Simulation summary

CoFe2Ge (P4/mmm) / PET-OMat-S (machine-learned potential) / unit-cell volume (4 atoms) 47.40 Å³
CoNi2Si2Ti (P21/m) / r2SCAN / unit cell volume 141.6 Å³ / number of formula units Z 2